Within HSE06+BSE, CsAgSnCl<sub>6</sub> (P312) is found to have a binding energy of the lowest direct exciton of 1.552 eV.